* orthorhombic RaScF5 (Cmcm, orthorhombic): r2SCAN electron effective mass m* 7.20 m_0
* Pm-3m HoRh (110) deposited on P-6m2 WC (10-10): r2SCAN+rVV10 interfacial work of separation 3.93 J/m^2, shortest film–substrate distance 2.02 angstrom, CPD -1.77 eV
* SrMgPt2In (I-4m2): r2SCAN Bader partial charge averaged over Sr sites 1.44 e, Bader partial charge averaged over Mg sites 1.56 e, Bader partial charge averaged over Pt sites -1.65 e, Bader partial charge averaged over In sites 0.29 e
* monoclinic Tl3PaBr7 (Cm, monoclinic): r2SCAN+rVV10 energy above the hull (EAH) 51 meV atom⁻¹, energy of cohesion 3.48 eV/atom, mass density 6.00 g/cm3, ΔEf with SOC -1.220 eV/atom
* monoclinic PbCu2(AsO4)(OH)3·2H2O (P21/c, monoclinic): r2SCAN+rVV10 effective valence band density of states (300 K) 9.9e+20 per cm³, energy separation to the next valence band of the same spin 0.00 eV
* triclinic AuSeO3 (P-1, triclinic): r2SCAN+rVV10 layer exfoliation energy 25.7 meV Å⁻², E_exf 83 meV atom⁻¹, exfoliation energy E_exf with the layer frozen at its bulk geometry 31.4 meV Å⁻²
* monoclinic barium orthotitanate (Ba2TiO4) (P21/c, monoclinic), hole transport: HSE06 + spin-orbit coupling Seebeck coefficient at 900 K and a carrier concentration of 1e+18 cm⁻³ 772 μV/K, Seebeck coefficient at 900 K and a carrier concentration of 1e+19 cm⁻³ 574 μV/K, Seebeck coefficient at 900 K and a carrier concentration of 1e+20 cm⁻³ 376 μV/K, Seebeck coefficient at 900 K and a carrier concentration of 1e+21 cm⁻³ 184 μV/K
* hexagonal Y4InC2Bi (P-6m2, hexagonal): r2SCAN lightness (L*) 75, a* -2, b* 10, chroma (C*ab) 10
* tetragonal LiRhCo2C (P4/mmm, tetragonal): SevenNet-0 (machine-learned potential) frequency of the lowest Γ-point optical mode (negative values denote imaginary frequencies) -146.2 cm⁻¹
* Fm-3m CoSi2 (110) deposited on Immm K2PtS2 (011): r2SCAN+rVV10 (remark: this method failed a lab check: work of separation) interfacial work of separation 0.54 J/m^2
* Sr2YbNbO6 (P21/c): r2SCAN shifted to the HSE06 gap direct absorption onset at α = 1 μm⁻¹ 4.90 eV, computed absorption onset relative to the band gap 0.03 eV, direct absorption onset at α = 10 μm⁻¹ 7.16 eV, absorption coefficient at 589 nm from direct transitions 0.00 per μm, ideal solar cell efficiency for a 0.5 μm thick absorber with direct absorption only 0.0 %
* triclinic C11H10CdN2O5 (P-1, triclinic): r2SCAN+rVV10 computed E_gap 3.32 eV
* tetragonal CoNiTe2O2 (P4mm, tetragonal): PBEsol ΔEf -0.36 eV/atom
* monoclinic Ga(NH3)3F3 (P21/c, monoclinic): r2SCAN r2SCAN-calculated gap in the absence of spin-orbit effects 5.86 eV
* Sc2Ni2Zn (Immm): PBEsol density of states N(E) averaged over approximately EF ± 0.2 eV 0.640 states/eV per atom
* hexagonal YbPd2Al3 (P6/mmm, hexagonal): r2SCAN Bader partial charge averaged over Yb sites 1.47 e, Bader partial charge averaged over Pd sites -2.55 e, Bader partial charge averaged over Al sites 1.21 e
* tetragonal CoRuZnGa (I-4m2, tetragonal): r2SCAN real relative permittivity (n² − k²) at 633 nm -5.6, imaginary part of the dielectric function at 633 nm 19
* tetragonal Pu2N2Te (I4/mmm, tetragonal): r2SCAN lightness (L*) 62, a* 0.00, b* -3, chroma (C*ab) 3
* orthorhombic Ce3CmV4O16 (C222, orthorhombic): r2SCAN+U energy above the hull (EAH) 1 meV atom⁻¹, mass density 5.31 g/cm3, total magnetic moment 10 μB per formula unit
* MgSiN2 (P41212), (100) surface: r2SCAN surface ionisation energy 5.05 eV
* rutile CrO2 (P42/mnm), (301) surface: r2SCAN surface energy γ 1.09 J/m^2
* BaHf(BO3)2 (R-3c), electrons: r2SCAN + spin-orbit coupling Seebeck coefficient at 300 K and a carrier concentration of 1e+18 cm⁻³ -532 μV/K, Seebeck coefficient at 300 K and a carrier concentration of 1e+19 cm⁻³ -335 μV/K, Seebeck coefficient at 300 K and a carrier concentration of 1e+20 cm⁻³ -148 μV/K, Seebeck coefficient at 300 K and a carrier concentration of 1e+21 cm⁻³ -39 μV/K
* monoclinic BaFe2Nb2(PO4)6 (P21/c, monoclinic): r2SCAN+U Ba 5p electron count per atom (filled states) 6.0, band center ε_5p − E_VBM of occupied Ba states -10.40 eV, Fe 3d electron count per atom (filled states) 5.6, band center ε_3d − E_VBM of occupied Fe states -5.75 eV, Nb 4d electron count per atom (filled states) 2.5, band center ε_4d − E_VBM of occupied Nb states -4.93 eV
* hexagonal TeSb2 (P-3m1), at 1 GPa: optB88-vdW density of states N(E) averaged over approximately EF ± 0.2 eV 0.068 states/eV per atom